Computed values

r2SCAN+rVV10 predicts that orthorhombic Y2PtSb in Amm2 has a states at the Fermi level per eV per atom of its element (Y 4d) of 0.52, a states at the Fermi level per eV per atom of its element (Pt 5d) of 0.12, a states at the Fermi level per eV per atom of its element (Sb 5s) of 0.005 and a states at the Fermi level per eV per atom of its element (Sb 5p) of 0.071. r2SCAN meta-GGA gives ScMn2B6 in Immm a states at the Fermi level per eV per atom of its element (Sc 3d) of 0.19, a states at the Fermi level per eV per atom of its element (Mn 3d) of 0.55 and a states at the Fermi level per eV per atom of its element (B 2p) of 0.090. r2SCAN meta-GGA gives cubic AcCd in Pm-3m a states at the Fermi level per eV per atom of its element (Ac 6d) of 1.58, a states at the Fermi level per eV per atom of its element (Ac 5f) of 0.20 and a states at the Fermi level per eV per atom of its element (Cd 4d) of 0.020. r2SCAN meta-GGA predicts that Ca3IrGa2 in Pnma has a states at the Fermi level per eV per atom of its element (Ca 3d) of 0.35, a states at the Fermi level per eV per atom of its element (Ir 5d) of 0.50, a states at the Fermi level per eV per atom of its element (Ga 4s) of 0.042 and a states at the Fermi level per eV per atom of its element (Ga 4p) of 0.86. r2SCAN+rVV10 predicts that orthorhombic Y2Te in Pnma has a states at the Fermi level per eV per atom of its element (Y 4d) of 0.85, a states at the Fermi level per eV per atom of its element (Te 5s) of 0.010 and a states at the Fermi level per eV per atom of its element (Te 5p) of 0.054. r2SCAN meta-GGA gives rhombohedral MnCo in R-3m a states at the Fermi level per eV per atom of its element (Mn 3d) of 0.51 and a states at the Fermi level per eV per atom of its element (Co 3d) of 0.74. r2SCAN+rVV10 gives CoTeS in P3m1 a states at the Fermi level per eV per atom of its element (Co 3d) of 0.58, a states at the Fermi level per eV per atom of its element (Te 5s) of 0.011, a states at the Fermi level per eV per atom of its element (Te 5p) of 0.35 and a states at the Fermi level per eV per atom of its element (S 3p) of 0.40. r2SCAN meta-GGA gives rhombohedral CaScIn4O8 in R3m a states at the Fermi level per eV per atom of its element (Ca 3d) of 0.028, a states at the Fermi level per eV per atom of its element (Sc 3d) of 0.052, a states at the Fermi level per eV per atom of its element (In 5s) of 0.17, a states at the Fermi level per eV per atom of its element (In 5p) of 0.056 and a states at the Fermi level per eV per atom of its element (O 2p) of 0.064. r2SCAN meta-GGA predicts that monoclinic Pd2Pt3B2 in C2/m has a states at the Fermi level per eV per atom of its element (Pd 4d) of 0.25, a states at the Fermi level per eV per atom of its element (Pt 5d) of 0.34 and a states at the Fermi level per eV per atom of its element (B 2p) of 0.23. r2SCAN meta-GGA gives monoclinic AgSn in P2_1/m a states at the Fermi level per eV per atom of its element (Ag 4d) of 0.059, a states at the Fermi level per eV per atom of its element (Sn 5s) of 0.074 and a states at the Fermi level per eV per atom of its element (Sn 5p) of 0.48. r2SCAN meta-GGA gives half-Heusler UPtSn a states at the Fermi level per eV per atom of its element (U 6d) of 0.064, a states at the Fermi level per eV per atom of its element (U 5f) of 0.82, a states at the Fermi level per eV per atom of its element (Pt 5d) of 0.026, a states at the Fermi level per eV per atom of its element (Sn 5s) of 0.00 and a states at the Fermi level per eV per atom of its element (Sn 5p) of 0.024. r2SCAN meta-GGA gives orthorhombic MnFeB in Pnma a states at the Fermi level per eV per atom of its element (Mn 3d) of 0.41, a states at the Fermi level per eV per atom of its element (Fe 3d) of 0.46 and a states at the Fermi level per eV per atom of its element (B 2p) of 0.13.